Calculated properties

Within r²SCAN + SOC, mobile electrons in V$_{2}$O$_{5}$ (space group #12) is found to have a highest power factor over relaxation time (300 K) of 8.9 ×10¹⁰ W/(m K² s), a highest power factor over relaxation time (600 K) of 16 ×10¹⁰ W/(m K² s) and a highest power factor over relaxation time (900 K) of 19 ×10¹⁰ W/(m K² s). Electrons in Ag2Ga2SeS3 (space group C2) was studied in r²SCAN + SOC, where its highest power factor over relaxation time (300 K) equals 1.6 ×10¹⁰ W/(m K² s), its highest power factor over relaxation time (600 K) equals 4.4 ×10¹⁰ W/(m K² s) and its highest power factor over relaxation time (900 K) equals 7.8 ×10¹⁰ W/(m K² s). MgZnTe2 (space group Pna21) was studied in r²SCAN+rVV10, where its elastic constant (C44) equals 14.9 GPa, its elastic constant (C55) equals 14.1 GPa and its elastic constant (C66) equals 17.1 GPa. TaZr$_{5}$C$_{6}$ (space group #12) was studied in r²SCAN, where its nearest neighbours (Ta–C) equals 2.28 Å and its nearest neighbours (Zr–C) equals 2.33 Å. Within r²SCAN, Ga$_{2}$AuCa$_{8}$ (space group #12) is found to have a mean Bader basin volume (Ca) of 18.8 Å³, a mean Bader basin volume (Au) of 66.7 Å³ and a mean Bader basin volume (Ga) of 59.4 Å³. Within r²SCAN, Au$_{4}$Y$_{3}$Si$_{2}$ (space group #12) is found to have a states at the Fermi level of 0.28 per eV per atom. IrNiCa (space group #74) was studied in r²SCAN, where its magnetic moment equals 0.07 μB per atom. F-43m InAs(110) on I4/mmm Ca4Sb2O(001) was studied in r²SCAN+rVV10, where its work of separation equals 0.47 J/m², its shortest distance across equals 2.83 Å and its interface dipole equals 0.75 eV. Within r²SCAN with HSE06 band edges, Be on B's site in SrB2S4 (space group P21/c) (site 4e at 0.47 0.58 0.57, in the growth that favours it most) (remark: further charges may be stable) is found to have a formation energy with Fermi level in mid gap of -0.19 eV. A Nb-for-Sn substitution in BaSnF6 (barium hexafluorostannate) (space group R-3, #148) was studied in r²SCAN with HSE06 band edges, where its zero phonon line (hole capture at charge 0) equals 5.68 eV, its relaxation energy (hole capture at charge 0) equals 1.58 eV, its mean phonon energy (hole capture at charge 0) equals 60 meV, its lower bound on the Huang Rhys factor (hole capture at charge 0) equals 26.3 and its emission peak if radiative (hole capture at charge 0) equals 4.10 eV. Within r²SCAN, Al$_{2}$CuNi$_{2}$ (space group #15) is found to have a quadrupole coupling size (Cu) of 20.8 MHz, a highest NQR line (Cu) of 10.4 MHz, a field gradient Vzz (Al) of 0.99 ×10²¹ V/m², a field gradient's asymmetry (Al) of 0.34, a quadrupole coupling size (Al) of 3.51 MHz and a highest NQR line (Al) of 1.03 MHz. PtN$_{2}$O$_{2}$ (space group #166) (under 3 GPa pressure) was studied in DFT-LDA, where its lowest optical phonon at the zone centre (negative if imaginary) equals 96.37 cm⁻¹. Within r²SCAN, InBaTeO$_{6}$ (space group #149) is found to have a Curie temperature of 100 K, a mean field temperature of 163 K, a Curie Weiss temperature of 163 K and a magnon bandwidth of 720 meV. Within r²SCAN with HSE06 band edges, Fe on Sc's site in Sc2SeS2 (space group Immm) is found to have a zero phonon line (hole capture at charge -1) of 1.14 eV, a relaxation energy (hole capture at charge -1) of 0.32 eV, a mean phonon energy (hole capture at charge -1) of 32 meV, a lower bound on the Huang Rhys factor (hole capture at charge -1) of 10.0, a classical barrier to nonradiative capture (hole capture at charge -1) of 0.51 eV and an emission peak if radiative (hole capture at charge -1) of 0.82 eV. Within r²SCAN, FeMgGe (space group #62) is found to have a mean Bader charge (Mg) of 1.60 e, a mean Bader charge (Fe) of -0.04 e and a mean Bader charge (Ge) of -1.56 e. Within BLYP, beta-FeB (space group #62) is found to have a magnetic moment of 0.60 μB per atom. Experiment gives FeB (Pnma) a saturation moment per atom of 0.56 μB (extrapolated to 0 K).